First-principles data

Task: estimate the r²SCAN+rVV10 result for CaGaAlSe4 [P4/nbm].
Answer: constant-volume heat capacity at 50 K 58.1 J/(mol K), constant-volume heat capacity at 100 K 110.6 J/(mol K), constant-volume heat capacity at 200 K 150.5 J/(mol K), constant-volume heat capacity at 298 K 162.4 J/(mol K), constant-volume heat capacity at 600 K 171.5 J/(mol K) and constant-volume heat capacity at 1000 K 173.6 J/(mol K)

Task: estimate the r2SCAN meta-GGA result for the platinum arsenide Pt₈As [I4/mmm, no. 139].
Answer: energy above the convex hull 99 meV per atom, E_coh 5.37 eV per atom, DOS at the Fermi level 1.03 per eV per atom, Sommerfeld parameter γ from the bare DOS at EF 21.96 mJ/(mol K²), ρ 19.6 g cm⁻³ and SOC-corrected formation energy 0.013 eV per atom

Q: What does PET-MAD, harmonic, on a structure that the potential relaxed and DFT didn't give for the zirconium tin germanide ZrSnGe [Cmcm, no. 63]?
A: The MLIP ratio of the top to the bottom of the first phonon gap (1 if gapless) is 1, the zero-point energy from a machine-learned potential is 26.0 meV per atom and the vibrational entropy at 298 K by a learned potential is 111.0 J/(mol K).

Task: estimate the r²SCAN+rVV10 result for the silver palladium telluride AgPd₂Te₆ [C2/m, no. 12].
Answer: energy above the convex hull 82 meV per atom, E_coh 3.17 eV per atom, DOS at the Fermi level 0.44 per eV per atom, Sommerfeld parameter γ from the bare DOS at EF 9.36 mJ/(mol K²), ρ 7.22 g cm⁻³ and SOC-corrected formation energy -0.163 eV per atom

Q: What does r2SCAN meta-GGA give for intermetallic Mg₂ZrAg [P4/mmm, no. 123]?
A: The energy above the convex hull is 51 meV per atom, the E_coh is 3.06 eV per atom, the DOS at the Fermi level is 0.48 per eV per atom, the Sommerfeld parameter γ from the bare DOS at EF is 4.52 mJ/(mol K²) and the ρ is 5.07 g cm⁻³.

Task: estimate the r²SCAN+U result for CaCu₃MnO₁₂Ru₃ [R3̄, no. 148].
Answer: energy above the convex hull 17 meV per atom, DOS at the Fermi level 0.33 per eV per atom, Sommerfeld parameter γ from the bare DOS at EF 15.4 mJ/(mol K²) and ρ 6.34 g cm⁻³

Task: estimate the r²SCAN+rVV10, harmonic result for AlAsO4 [I-4].
Answer: band-edge frequency ratio f_upper/f_lower of the first phononic bandgap calculated with r2SCAN (1 if no gap exists) 1.08, ZPVE (r²SCAN) 87.2 meV per atom and phonon entropy at 298 K calculated with r2SCAN 105.0 J/(mol K)

Task: estimate the DFT (PBEsol) result for hexagonal Na3P [P63/mmc].
Answer: S_298.15 143.32 J/(mol K)

Task: estimate the r2SCAN meta-GGA result for intermetallic Hf₅Co₆Zn [Immm, no. 71].
Answer: energy above the convex hull 10 meV per atom, E_coh 5.48 eV per atom, DOS at the Fermi level 0.32 per eV per atom, Sommerfeld parameter γ from the bare DOS at EF 9.0 mJ/(mol K²), ρ 12 g cm⁻³ and SOC-corrected formation energy -0.357 eV per atom

Q: What does r2SCAN meta-GGA give for intermetallic Ba₆Cu₂Zn [Immm, no. 71]?
A: The energy above the convex hull is 63 meV per atom, the E_coh is 2.39 eV per atom, the DOS at the Fermi level is 0.63 per eV per atom, the Sommerfeld parameter γ from the bare DOS at EF is 13.32 mJ/(mol K²) and the ρ is 4.54 g cm⁻³.

Q: What does r2SCAN meta-GGA give for intermetallic La₈CoAl₂ [C2/m, no. 12]?
A: The energy above the convex hull is 30 meV per atom, the E_coh is 4.12 eV per atom, the DOS at the Fermi level is 0.92 per eV per atom, the Sommerfeld parameter γ from the bare DOS at EF is 24.0 mJ/(mol K²) and the ρ is 6.17 g cm⁻³.

Task: estimate the PBEsol+DMFT result for the niobium cobalt selenide NbCoSe₂ [P4̄m2, no. 115] (+3.6% isotropic strain within the (001) plane).
Answer: coefficient of the T-linear term in the electronic heat capacity 14.448 mJ/(mol K²)

Q: What does PBEsol+DMFT give for intermetallic Rh₃Ni₂ [R3̄m, no. 166]?
A: The coefficient of the T-linear term in the electronic heat capacity is 31.405 mJ/(mol K²).

Task: estimate the r²SCAN+rVV10 result for intermetallic Ba₂ZnBi₂ [Ibam, no. 72].
Answer: constant-volume heat capacity at 50 K 79.5 J/(mol K), constant-volume heat capacity at 100 K 109.5 J/(mol K), constant-volume heat capacity at 200 K 120.5 J/(mol K), constant-volume heat capacity at 298 K 123.0 J/(mol K), constant-volume heat capacity at 600 K 124.0 J/(mol K) and constant-volume heat capacity at 1000 K 124.5 J/(mol K)

Task: estimate the r²SCAN+rVV10 result for Ag2Te2Se [C2/m].
Answer: energy above the convex hull 70 meV per atom, E_coh 2.81 eV per atom, DOS at the Fermi level 0.48 per eV per atom, Sommerfeld parameter γ from the bare DOS at EF 5.70 mJ/(mol K²), ρ 7.07 g cm⁻³ and SOC-corrected formation energy -0.007 eV per atom

Q: What does r2SCAN meta-GGA give for the yttrium nickel germanide YNi₆Ge₄ [P6̄m2, no. 187]?
A: The energy above the convex hull is 7 meV per atom, the E_coh is 4.79 eV per atom, the DOS at the Fermi level is 0.57 per eV per atom, the Sommerfeld parameter γ from the bare DOS at EF is 14.7 mJ/(mol K²) and the ρ is 8.21 g cm⁻³.

Task: estimate the r²SCAN+rVV10 result for the lanthanum cobalt indium telluride LaCoIn₂Te [P4/mmm, no. 123].
Answer: energy above the convex hull 148 meV per atom, E_coh 4.05 eV per atom, DOS at the Fermi level 0.19 per eV per atom, Sommerfeld parameter γ from the bare DOS at EF 2.30 mJ/(mol K²), ρ 7.32 g cm⁻³ and SOC-corrected formation energy -0.647 eV per atom

Task: estimate the r2SCAN meta-GGA result for intermetallic Ba₅Ag₅Zn₂ [C2/m, no. 12].
Answer: energy above the convex hull 48 meV per atom, E_coh 2.51 eV per atom, DOS at the Fermi level 0.71 per eV per atom, Sommerfeld parameter γ from the bare DOS at EF 20.2 mJ/(mol K²) and ρ 5.76 g cm⁻³

Q: What does r²SCAN+U give for the indium molybdenum oxide InMoO₄ [Cmmm, no. 65]?
A: The constant-volume heat capacity at 50 K is 15.6 J/(mol K), the constant-volume heat capacity at 100 K is 45.0 J/(mol K), the constant-volume heat capacity at 200 K is 89.4 J/(mol K), the constant-volume heat capacity at 298 K is 113.4 J/(mol K), the constant-volume heat capacity at 600 K is 138.6 J/(mol K) and the constant-volume heat capacity at 1000 K is 145.2 J/(mol K).

Q: What does r2SCAN meta-GGA give for the calcium palladium platinum boride CaPdPt₃B [P6/mmm, no. 191]?
A: The energy above the convex hull is 0.0 meV per atom, the E_coh is 5.62 eV per atom, the DOS at the Fermi level is 0.40 per eV per atom, the Sommerfeld parameter γ from the bare DOS at EF is 5.70 mJ/(mol K²), the ρ is 12.69 g cm⁻³ and the SOC-corrected formation energy is -0.695 eV per atom.

Q: What does PET-OMAD-S (machine-learned potential) give for intermetallic RuPt [P4/mmm, no. 123]?
A: The average linear thermal expansion coefficient at 300 K is 8.172 ppm/K, the Grüneisen γ(300 K) is 2.641, the isobaric heat capacity Cp at T = 300 K is 48.48 J/(mol K) and the S_298.15 is 67.58 J/(mol K).

Q: What does r2SCAN meta-GGA give for intermetallic Y₄Ag₂InGa [R3̄m, no. 166]?
A: The energy above the convex hull is 10 meV per atom, the E_coh is 3.94 eV per atom, the DOS at the Fermi level is 0.59 per eV per atom, the Sommerfeld parameter γ from the bare DOS at EF is 11.04 mJ/(mol K²) and the ρ is 6.43 g cm⁻³.

Task: estimate the r2SCAN meta-GGA result for VCrMn3 [Cmcm].
Answer: energy above the convex hull 0.0 meV per atom, E_coh 3.67 eV per atom, DOS at the Fermi level 0.37 per eV per atom, Sommerfeld parameter γ from the bare DOS at EF 4.40 mJ/(mol K²) and ρ 6.31 g cm⁻³

Q: What does r2SCAN meta-GGA give for Hf2TiNi2Pd2As4 [Pm]?
A: The energy above the convex hull is 24 meV per atom, the E_coh is 5.01 eV per atom, the DOS at the Fermi level is 0.14 per eV per atom, the Sommerfeld parameter γ from the bare DOS at EF is 3.7 mJ/(mol K²), the ρ is 9.43 g cm⁻³ and the SOC-corrected formation energy is -0.785 eV per atom.